Formula  Space group  Functional  Remark  net magnetisation per formula unit [Bohr magnetons]
LuBi2O4F  I-4m2  hybrid DFT (HSE06)  -  0.00
monoclinic LaS6Sb3  Pc  r2SCAN+D4  -  0.00
tetragonal Ac2CuO4  I4/mmm  DFT (r2SCAN)  -  0.00
tetragonal CsCuF4Li  P4/mmm  HSEsol  another spin order may be lower  1.00
trigonal O9Ti2V4  P-3c1  PBE+U  -  0.00
monoclinic Cu12S12Si5SnTe12Zn6  C2  r2SCANh  -  0.00
trigonal MoS6TiV  P3m1  HSE06+D3(BJ)  another spin order may be lower  1.00
rhombohedral FrLaO2  R3m  hybrid DFT (HSE06)  -  0.00